Calculated properties

DFT-r2SCAN gives Zn3Ga2Se6 (R3) (at 300 K) a frequency below which phonons contribute 50% of κ_L in 100 nm grains of 45 cm⁻¹ and a frequency below which phonons contribute 90% of κ_L in 100 nm grains of 81 cm⁻¹. r²SCAN+rVV10 predicts that Ba3ThSe7 (Imm2, #44) (at 300 kelvin) has a frequency below which phonons contribute 50% of κ_L in 100 nm grains of 40 cm⁻¹ and a frequency below which phonons contribute 90% of κ_L in 100 nm grains of 90 cm⁻¹. DFT-r2SCAN gives AgPd2S3 (P-3m1) (at 600 K) a frequency below which phonons contribute 50% of κ_L in 100 nm grains of 53 cm⁻¹ and a frequency below which phonons contribute 90% of κ_L in 100 nm grains of 268 cm⁻¹. DFT-r2SCAN predicts that Gd2Hf2O5S2 (I4/mmm) (at 600 K) has a frequency below which phonons contribute 50% of κ_L in 100 nm grains of 69 cm⁻¹ and a frequency below which phonons contribute 90% of κ_L in 100 nm grains of 298 cm⁻¹. DFT-r2SCAN gives Al2(CN2)3 (R-3c) (at 300 K) a frequency below which phonons contribute 50% of κ_L in 100 nm grains of 133 cm⁻¹ and a frequency below which phonons contribute 90% of κ_L in 100 nm grains of 341 cm⁻¹. DFT-r2SCAN predicts that ZnGeTeO6 (P312, #149) (at 600 kelvin) has a frequency below which phonons contribute 50% of κ_L in 100 nm grains of 95 cm⁻¹ and a frequency below which phonons contribute 90% of κ_L in 100 nm grains of 374 cm⁻¹. DFT-r2SCAN gives CaScGaS4 (Imma) (at 300 K) a frequency below which phonons contribute 50% of κ_L in 100 nm grains of 78 cm⁻¹ and a frequency below which phonons contribute 90% of κ_L in 100 nm grains of 181 cm⁻¹. r²SCAN+rVV10 predicts that La3MnGaSe7 (P63, #173) (at 600 kelvin) has a frequency below which phonons contribute 50% of κ_L in 100 nm grains of 31 cm⁻¹ and a frequency below which phonons contribute 90% of κ_L in 100 nm grains of 86 cm⁻¹.